Within r2SCAN, orthorhombic ordered Mg0.75Zn0.25O [Pmmm, No. 47] (at 4 GPa) is found to have a longest Mg–X distance (X = first-shell neighbor) of 2.095 Å and a change in cell volume of -2.162 %.